Compound	Symmetry	System	Method	Result
CoHf4N2	Cmcm	-	r²SCAN	N(E_F) including spin-orbit coupling 0.38 per eV per atom; atomisation energy per atom including spin-orbit effects 6.74 eV per atom
M-type GdTaO4	C2/c	O 1s core level, reference: IrO2, in space group 136	r²SCAN	electron binding energy with the valence band edge E_v taken as zero 527.85 eV; core-level shift -2.15 eV; initial-state contribution to the core-level shift -3.65 eV; final-state screening contribution to the chemical shift 1.50 eV
Ga2NiTi3	P4/mmm	-	r²SCAN	atomic volume 14.8 Å^3/atom
C3Ga2N3Zr8	P-3m1	-	r²SCAN	closest Zr–C contact distance 2.24 angstrom; closest Zr–N contact distance 2.28 angstrom; closest Zr–Ga contact distance 2.93 angstrom